Calculated properties

| Formula | Symmetry | experiment | Method | Cohesive energy by diffusion Monte Carlo [eV per atom] |
|---|---|---|---|---|
| Ba2ZnTeO6 | Fm-3m | - | diffusion Monte Carlo on cohesion (with LDA's fixed nodes) | 4.36 |
| beta-Si3N4 | - | Si3N4 (hexagonal): cohesive energy = 5.93 eV per atom (atomization energy from thermochemical data at 298 K) | diffusion Monte Carlo on cohesion (with LDA's fixed nodes) | 6.09 |
| Al4SbAs3 | P-43m | - | diffusion Monte Carlo on cohesion (with LDA's fixed nodes) | 3.66 |
| AlSbO4 | P-421m | - | diffusion Monte Carlo on cohesion (with LDA's fixed nodes) | 5.35 |